Simulation summary

According to DFT (r2SCAN), BaIr2PdGa4 [R-3m] has a volume of the conventional unit cell (hexagonal axes, 24 atoms) of 456.0 Å³.